revPBE gives RbClO$_3$ (space group R3m) (remark: it relaxed far from the starting structure; the highest of several in any direction) an ω$_{LO}$(Γ) of 962 cm-1.